Task: estimate the r2SCAN+rVV10 result for YBiIn2O6 (P21/m).
Answer: volume of the unit cell (Z = 4) 528.0 Å³ and volume per atom 13.20 Å³

Task: estimate the DFT (PBEsol) result for orthorhombic In3PAsSb (Imm2).
Answer: volume of the unit cell (12 atoms) 351.2 Å³

Q: What does rev-vdW-DF2 give for tetragonal Na2KBN2 (I4/mmm)?
A: The volume of the unit cell (12 atoms) is 182.8 Å³.

Q: What does r2SCAN meta-GGA give for tetragonal NiLaBN (P4/nmm)?
A: The volume of the unit cell (Z = 2) is 103.8 Å³.